{"compound": "Li3Ni2O6Sb", "space_group": "C2/m", "system": "(010) surface, 8.9 Å thick layer", "method": "HISS", "largest on-site spin moment [Bohr magnetons]": 1.751}
{"compound": "OP2S2", "space_group": "C2/m", "method": "HSE06+D3", "avg. 1NN shell distance (P site) [angstrom]": 2.196}